When trigonal PbCdSSe (space group #156) is calculated with LDA, the conventional cell volume (4 atoms) is 105.9 Å³. We ran r2SCAN on triclinic Fr₄PdSi₂O₇ (space group #2) and found that its cell volume V is 310.8 Å³ and its number of atoms in the cell is 14.